Simulation summary

r2SCAN with HSE06 band edges run on CdBeS2 [Pna21], interstitial H, in the growth that favours it most finished: defect formation energy at the valence band maximum (q = +1) = 0.18 eV, defect formation energy at the valence band maximum (q = -1) = 4.58 eV
r2SCAN with HSE06 band edges run on 4H-SiC [P63mc], V on C's site, site 2a at 0 0 0.19, in the growth that favours it most finished: defect formation energy at the valence band maximum (q = +2) = 4.56 eV, defect formation energy at the valence band maximum (q = +1) = 5.89 eV, defect formation energy at the valence band maximum (q = 0) = 7.81 eV, defect formation energy at the valence band maximum (q = -1) = 10.96 eV, defect formation energy at the valence band maximum (q = -2) = 14.24 eV
r2SCAN+rVV10 with HSE06 band edges run on CdGa4Sb4Se [R3m], magnesium-on-gallium substitution, site 3a at 0 0 0.4, in the growth that favours it most finished: defect formation energy at the valence band maximum (q = 0) = 1.14 eV, defect formation energy at the valence band maximum (q = -1) = 1.17 eV
r2SCAN with HSE06 band edges run on ternary skutterudite Co2Ge3Te3, hydrogen at an interstitial site, in the growth that favours it most finished: defect formation energy at the valence band maximum (q = +1) = 0.81 eV, defect formation energy at the valence band maximum (q = -1) = 1.81 eV
r2SCAN with HSE06 band edges run on BaCuFSe [P4/nmm], nitrogen-on-selenium substitution, in the growth that favours it most finished: defect formation energy at the valence band maximum (q = -1) = 4.92 eV
r2SCAN with HSE06 band edges run on double perovskite O6ScSr2Ta [P21/c], lithium-on-strontium substitution, in the growth that favours it most finished: defect formation energy at the valence band maximum (q = +1) = 1.69 eV, defect formation energy at the valence band maximum (q = 0) = 2.22 eV, defect formation energy at the valence band maximum (q = -1) = 3.05 eV
r2SCAN with HSE06 band edges run on 2H-CuInO2 [P63/mmc], hydrogen at an interstitial site, in the growth that favours it most finished: defect formation energy at the valence band maximum (q = 0) = 1.62 eV
r2SCAN+rVV10 with HSE06 band edges run on TeSe5 [C2], P on Se's site, site 2b at 0 0.95 0.5, in the growth that favours it most finished: defect formation energy at the valence band maximum (q = -1) = 1.48 eV
r2SCAN with HSE06 band edges run on BaCa2MgSi2O8 [P-3], interstitial H, in the growth that favours it most finished: defect formation energy at the valence band maximum (q = +1) = -2.26 eV, defect formation energy at the valence band maximum (q = -1) = 6.82 eV
r2SCAN with HSE06 band edges run on BCuO2 [I-42d], oxygen vacancy defect, in the growth that favours it most (remark: further charges may be stable) finished: defect formation energy at the valence band maximum (q = 0) = 2.70 eV
r2SCAN with HSE06 band edges run on KBH4 [P42/nmc], Si on B's site, in equilibrium with the phases into which the crystal would decompose finished: defect formation energy at the valence band maximum (q = +1) = -2.15 eV, defect formation energy at the valence band maximum (q = 0) = 2.98 eV, defect formation energy at the valence band maximum (q = -1) = 8.51 eV
r2SCAN with HSE06 band edges run on double perovskite Ba2InNbO6, nitrogen-on-oxygen substitution, in the growth that favours it most (remark: further charges may be stable) finished: defect formation energy at the valence band maximum (q = +2) = -0.25 eV, defect formation energy at the valence band maximum (q = 0) = 2.75 eV, defect formation energy at the valence band maximum (q = -1) = 4.56 eV